Simulation summary

Within r2SCAN, trigonal LaB12H12 [P31c, trigonal] is found to have an electric field gradient Vzz at La of -8.37 ×10²¹ V/m², an asymmetry parameter of the electric field gradient at La of 0.00, a La quadrupolar coupling constant CQ (absolute value) of 41.7 MHz and a frequency of the uppermost La NQR line of 8.94 MHz.